First-principles data

compound & space group & system & method & mean isomer shift against Ru metal [mm/s] \\
\hline
Ti4Ru5Ga & P4/mmm & 99Ru Mössbauer spectrum & r²SCAN & -0.10 \\
Ti$_6$NbRu$_5$ & Immm & Mössbauer hyperfine parameters of 99Ru & r²SCAN & 0.04 \\
NaRu2O4 & Pnma & 99Ru Mössbauer spectrum & r²SCAN & -0.46 \\
Ru3Ir5 & Cmmm & 99Ru Mössbauer spectrum & r²SCAN & -0.15 \\
MnRu$_6$Si$_5$ & Cmmm & Mössbauer hyperfine parameters of 99Ru & r²SCAN & -0.42 \\